r²SCAN predicts that BaMn2P2 (#164) (remark: doubtful: it relaxed to a cell whose proportions differ from the given one's by over 8%) has a unit-cell volume of 118.9 Å³ and a number of formula units Z of 1.

r2SCAN+rVV10 predicts that h-boron nitride (#194) has a unit-cell volume of 35.04 Å³ and a number of atoms in the cell of 4.

r2SCAN+D3(BJ) gives SrPdZnSn2 (#129) a unit-cell volume of 232.0 Å³ and a number of formula units Z of 2.

r²SCAN predicts that PbNbSe3 (#28) has a unit-cell volume (20 atoms) of 530.6 Å³ and a volume per atom of 26.53 Å³.